First-principles data

Crystal  Symmetry  Method  Remark  Result
Zr-Rh-Co compound Zr4RhCo3  P4/mmm, no. 123  DFT-r2SCAN  -  unit-cell volume (8 atoms) 130.1 Å³
Pd4Pt5Ag2  C2/m  DFT-r2SCAN  -  unit cell volume (Z = 2) 344.7 Å³; volume per atom 15.67 Å³
scandium molybdenum tungsten nitride (Sc4MoWN8)  F222, no. 22  DFT-PBEsol  -  volume of the unit cell 707.0 Å³; number of formula units Z 4
Y3Mg3Pt2Au  P-62m  DFT-r2SCAN  -  volume of the conventional unit cell (Z = 1) 194.6 Å³
zinc manganese niobium oxide (Zn2Mn2Nb2O9)  P-3c1, no. 165  DFT-r2SCAN  -  cell volume 338.4 Å³; number of atoms in the cell 30
TaGe2 (tantalum digermanide)  Pnma, no. 62  DFT-PBEsol  -  cell volume V 199.1 Å³; number of atoms in the cell 12
gallium aluminum phosphide (GaAl2P3)  P-4m2, no. 115  r²SCANh  -  volume of the unit cell 244.8 Å³; number of atoms in the cell 12; volume per atom 20.40 Å³
calcium tin sulfide (Ca3SnS4)  Pm-3m, no. 221  DFT-r2SCAN  -  cell volume V 187.8 Å³; number of atoms in the cell 8
potassium lithium niobium oxide (KLi2NbO4)  Cc, no. 9  r²SCANh  -  unit-cell volume (32 atoms) 431.4 Å³
barium scandium nitride (BaScN3)  Cmme, no. 67  r²SCAN+rVV10  -  conventional cell volume 311.0 Å³; number of atoms in the cell 20
CdI2-type hafnium disulfide  -  PBE+D3(BJ)  -  volume of the conventional unit cell (Z = 1) 64.53 Å³
BaB6O10  P2_13, no. 198  DFT-r2SCAN  -  volume of the unit cell 818.7 Å³; number of formula units Z 4
Fe6HfGe4Si2  P6/mmm, no. 191  DFT-r2SCAN  doubtful: this method may have relaxed the cell to another structure than the given one  cell volume V 175.2 Å³; number of atoms in the cell 13
scandium titanium nitride (Sc3TiN4)  Pm-3m, no. 221  SevenNet-0 (machine-learned potential)  -  unit cell volume 88.01 Å³; number of atoms in the cell 8
Hg4MgSeTe4  R3m  DFT-PBEsol  -  unit cell volume (hexagonal axes) 993.6 Å³; number of formula units Z 3
magnesium thallium antimonide (MgTlSb)  Pnma, no. 62  r²SCAN+rVV10  -  unit cell volume 338.8 Å³; number of formula units Z 4; volume per atom 28.23 Å³
Li-Mg-Cd-In compound LiMgCdIn  F-43m, no. 216  DFT-PBEsol  -  conventional cell volume (Z = 4) 320.8 Å³; volume per atom 20.05 Å³
Mn16O48BrCl15  Pm  HSE06+D3  -  unit cell volume 1421 Å³; number of formula units Z 1
NbP  I41md  DFT-PBEsol  -  unit cell volume 124.3 Å³; number of atoms in the cell 8
Sn2Si4C3Ge3  P3m1, no. 156  rev-vdW-DF2  -  unit cell volume (Z = 1) 209.9 Å³; volume per atom 17.49 Å³
NbTi2S3Te3  P3m1, no. 156  r²SCAN+D3(BJ)  -  unit cell volume (9 atoms) 204.1 Å³
rock salt germanium selenide  -  DFT-r2SCAN  -  unit cell volume 177.2 Å³; number of atoms in the cell 8
Ca2AuGa3  Fmmm  DFT-r2SCAN  -  cell volume (48 atoms) 1037 Å³
barium strontium nickel oxide (Ba6SrNi2O9)  I4mm, no. 107  r²SCAN+U  -  cell volume V (Z = 2) 653.8 Å³; volume per atom 18.16 Å³